Simulation summary

We ran r2SCAN + SOC on holes in trigonal BaCu$_2$S$_4$Sn in P3$_1$21 (remark: The undoped crystal's own electrons and holes change the coefficient by 10 μV/K or more up to 10¹⁹ per cm³ at 900 K, and the second set's often at heavier doping and lower temperature too. Those values, of which some even have their sign reversed, hang on the gap, and on giving electrons and holes the same relaxation time. r2SCAN usually makes a gap too narrow. HSE06 gives these bands a gap of 1.60 eV) and found that its maximum PF/τ at 300 K is 4.7 ×10¹⁰ W/(m K² s), its maximum PF/τ at 600 K is 12 ×10¹⁰ W/(m K² s) and its maximum PF/τ at 900 K is 17 ×10¹⁰ W/(m K² s).
We ran r2SCAN+U shifted to the HSE06 gap on orthorhombic BiFeO$_4$ in Cmmm and found that its calculated optical absorption onset relative to E$_g$ is 0.48 eV, its optical absorption edge at 10 μm⁻¹ (direct transitions only) is 2.47 eV, its 589 nm absorption coefficient due to k-conserving transitions is 4.1 per μm and its ideal solar cell efficiency η (thickness L = 0.5 μm, direct absorption) is 19.0 %.
When triclinic Br$_2$ClCr in P1 is calculated with rVV10, the lowest zone-center optical phonon frequency (negative if imaginary) is 72.40 1/cm.
When ScO2 in C2/m is calculated with r2SCAN, the mean Bader atomic volume of scandium is 8.4 Å^3 and the mean Bader atomic volume of oxygen is 11.6 Å^3.
We ran r2SCAN+U on a (001) slab of monoclinic HfO$_6$V$_2$ in C2/m (O-terminated, with V beneath) and found that its local magnetic moment of the topmost V atoms is 0.74 μ_B.
When orthorhombic ordered Mg$_{0.4}$Zn$_{0.6}$O in Imm2 is calculated with r2SCAN, the ΔE$_f$ is -2.11 eV/atom.
When monoclinic O$_5$PtSc$_2$ in Cc (non-spin-polarized) is calculated with r2SCAN, the mean atomic volume is 11.5 Å³ per atom.
When tetragonal Au$_3$MoZr$_4$ in P4/mmm is calculated with r2SCAN, the mean atomic volume is 19.6 Å³ per atom.